## Ti6Al2O (P-3m1)
PBEsol+DMFT results
electronic heat capacity coefficient γ: 24.462 mJ/(mol K²)

## La12Co6Au (Im-3, no. 204)
r2SCAN meta-GGA results
energy above hull: 80 meV/atom
cohesive energy: 4.23 eV/atom
states at Fermi level: 0.89 per eV per atom
unenhanced Sommerfeld coefficient: 40.1 mJ/(mol K²)
density: 7.15 g/cm³
formation energy with spin-orbit coupling: -0.075 eV/atom

## Ta3Co7FeAl (P3m1, no. 156)
PBEsol+DMFT results
electronic heat capacity coefficient γ: 77.65 mJ/(mol K²)

## Si(SO4)2 (C2/m, no. 12)
r²SCAN+rVV10 results
vibrational entropy (50 K): 15 J/(mol K)
vibrational entropy (100 K): 43 J/(mol K)
vibrational entropy (200 K): 102 J/(mol K)
vibrational entropy (298 K): 157 J/(mol K)
vibrational entropy (600 K): 295 J/(mol K)
vibrational entropy (1000 K): 419 J/(mol K)

## Ca2CoNbO6 (P2_1/c, no. 14)
r²SCAN+U results
isochoric heat capacity (50 K): 18 J/(mol K)
isochoric heat capacity (100 K): 69 J/(mol K)
isochoric heat capacity (200 K): 148 J/(mol K)
isochoric heat capacity (298 K): 190 J/(mol K)
isochoric heat capacity (600 K): 231 J/(mol K)
isochoric heat capacity (1000 K): 242 J/(mol K)

## Sc8PTe3Se3 (R-3m)
r2SCAN meta-GGA results
energy above hull: 93 meV/atom
cohesive energy: 4.78 eV/atom
states at Fermi level: 0.43 per eV per atom
unenhanced Sommerfeld coefficient: 15.0 mJ/(mol K²)
density: 4.75 g/cm³
formation energy with spin-orbit coupling: -1.442 eV/atom

## Pd2GaBi (Pmmn, no. 59)
r2SCAN meta-GGA results
energy above hull: 69 meV/atom
cohesive energy: 3.75 eV/atom
states at Fermi level: 0.38 per eV per atom
unenhanced Sommerfeld coefficient: 3.56 mJ/(mol K²)
density: 10.59 g/cm³
formation energy with spin-orbit coupling: -0.385 eV/atom

## PbNi(SeO3)2 (Cmc2_1, no. 36)
r²SCAN+U results
vibrational entropy (50 K): 29 J/(mol K)
vibrational entropy (100 K): 81 J/(mol K)
vibrational entropy (200 K): 174 J/(mol K)
vibrational entropy (298 K): 246 J/(mol K)
vibrational entropy (600 K): 397 J/(mol K)
vibrational entropy (1000 K): 518 J/(mol K)

## Yb4Cu2Sn5 (Pmmn)
r2SCAN meta-GGA results
energy above hull: 0.0 meV/atom
cohesive energy: 3.52 eV/atom
states at Fermi level: 1.01 per eV per atom
unenhanced Sommerfeld coefficient: 26.1 mJ/(mol K²)
density: 8.76 g/cm³
formation energy with spin-orbit coupling: -0.599 eV/atom

## Mn2CoAl2B2 (Cmmm)
PBEsol, harmonic, at constant volume results
harmonic heat capacity at 298 K by PBEsol: 130.2 J/(mol K)

## CaAl3Si (I4mm, no. 107)
r2SCAN meta-GGA results
energy above hull: 64 meV/atom
cohesive energy: 3.73 eV/atom
states at Fermi level: 0.44 per eV per atom
unenhanced Sommerfeld coefficient: 5.15 mJ/(mol K²)
density: 2.47 g/cm³

## amorphous In79Ga21 oxide
r²SCAN+rVV10 results
remark: a learned potential made the glass
vibrational entropy at 300 K: 2.63 k_B per atom
zero-point energy: 62.0 meV/atom

## HfTaSi, film with its surfaces parallel to the (001) planes, roughly 7 angstroms thick, using the ordered phase's crystallographic axes, outermost hafnium atoms replaced by titanium
PBEsol+DMFT results
electronic heat capacity coefficient γ: 6.438 mJ/(mol K²)

## Ag2AuF8 (C2/m, no. 12)
r2SCAN meta-GGA results
energy above hull: 44 meV/atom
cohesive energy: 2.66 eV/atom
states at Fermi level: 0.20 per eV per atom
unenhanced Sommerfeld coefficient: 5.1 mJ/(mol K²)
density: 5.87 g/cm³
formation energy with spin-orbit coupling: -1.214 eV/atom

## a-Zn-Ga-O (cation ratio Zn:Ga = 74:26)
r²SCAN+rVV10 results
remark: a learned potential made the glass
vibrational entropy at 300 K: 2.73 k_B per atom
zero-point energy: 61.3 meV/atom

## Ta2V2C3 (C2/m, no. 12)
r2SCAN meta-GGA results
isochoric heat capacity (50 K): 17.5 J/(mol K)
isochoric heat capacity (100 K): 52.5 J/(mol K)
isochoric heat capacity (200 K): 97.3 J/(mol K)
isochoric heat capacity (298 K): 125.3 J/(mol K)
isochoric heat capacity (600 K): 158.2 J/(mol K)
isochoric heat capacity (1000 K): 168.7 J/(mol K)